Q: What does PBEsol+DMFT give for TaTiMn4B2 (tantalum titanium manganese boride) (#38) (+0.8% strain applied along the [100] axis)?
A: The maximum long-time d-shell magnetic moment in the paramagnetic phase is 0.421 Bohr magnetons, the maximum instantaneous local moment of a d shell is 1.965 Bohr magnetons and the quasiparticle mass enhancement is 1.448.

Q: What does r²SCAN give for intermetallic HfRhPtIn (#119)?
A: The unscreened free-carrier plasma energy ħω_p is 2.30 eV, the lowest unscreened intraband plasma energy over electric-field directions is 1.93 eV, the lowest bulk plasmon energy is 14.03 eV, the solar absorptance of an opaque sample is 47 %, the visible light transmittance of a 10 nm film is 17 % and the hyperbolic bandwidth is 0.00 eV.

Q: What does r²SCAN+rVV10 give for YAgPuS4 (Imma)?
A: The formation energy relative to the convex hull is 50 meV per atom, the cohesive energy is 4.99 eV/atom, the ρ is 5.40 g/cm3 and the spin-orbit-corrected formation energy per atom is -1.647 eV/atom.

Task: estimate the r²SCAN result for intermetallic Ti5Ta5Nb2 (#2).
Answer: Vzz(Nb) -2.62 ×10²¹ V/m², EFG asymmetry parameter η at the Nb site 0.93, unsigned quadrupole coupling constant (QCC) of Nb 20.3 MHz and Nb NQR frequency ν_NQR (highest line) 3.13 MHz

Task: estimate the HSE06+SOC result for electrons in PdTeI2 (P-1).
Answer: thermopower S with 1e+18 carriers/cm³ at 600 K -406 μV/K, thermopower S with 1e+19 carriers/cm³ at 600 K -360 μV/K, thermopower S with 1e+20 carriers/cm³ at 600 K -182 μV/K and thermopower S with 1e+21 carriers/cm³ at 600 K -77 μV/K

Task: estimate the r²SCAN result for KCuUS3 (potassium copper uranium sulfide) (#63).
Answer: E_form -1.5 eV/atom

Q: What does r²SCAN give for amorphous Si-B-O-N (cation ratio Si:B = 65:35, N/(N+O) = 0.38) (remark: a learned potential made the glass)?
A: The total dielectric constant (electronic + ionic) is 5.053.

Task: estimate the r²SCAN+rVV10 shifted to the HSE06 gap result for C8H14N4O4 (P-1).
Answer: 589 nm refractive index for polarization 38° off the c-axis 1.48, principal refractive index at 589 nm (48° from a) 1.80 and real part of the refractive index at 589 nm with the electric field 31° off the b axis 1.92

Task: estimate the r²SCAN result for intermetallic Ba2PdAu3Al4 (#115).
Answer: reflectivity at 450 nm 58 %, reflectivity at 550 nm 64 %, reflectivity at 633 nm 67 % and reflectivity at 650 nm 67 %

Q: What does r²SCAN+rVV10 give for In3AgAs2S2 (#115)?
A: The r2SCAN-BTE κl ∥ a at 300 K is 2.27 W m-1 K-1, the phonon thermal conductivity along b at 300 K from r²SCAN Boltzmann transport calculations is 2.27 W m-1 K-1, the lattice thermal conductivity κL in the c direction at 300 K from the phonon BTE with the r2SCAN functional is 0.59 W m-1 K-1, the Λ50 at 300 K (phonon BTE, r2SCAN) is 11.2 nm, the isotopically pure average lattice thermal conductivity at 300 K (r2SCAN, BTE) is 1.71 W m-1 K-1 and the four-phonon contribution to the total scattering rate of heat-carrying phonons at 300 K (BTE, r2SCAN) is 36.0 %.

Q: What does r²SCAN+rVV10 give for intermetallic Rb3K2AuBi2 (#166)?
A: The square root of the per-axis mean-square displacement (MSD) of Rb at 0 K is 0.062 Å, the square root of the per-axis mean-square displacement (MSD) of K at 0 K is 0.069 Å, the square root of the per-axis mean-square displacement (MSD) of Au at 0 K is 0.044 Å and the square root of the per-axis mean-square displacement (MSD) of Bi at 0 K is 0.043 Å.

Task: estimate the r²SCAN+SOC result for FeGeSbO6 (P-31c).
Answer: anisotropy constant K -0.33 MJ/m³ and magnetocrystalline anisotropy (MCA) -0.19 meV per magnetic atom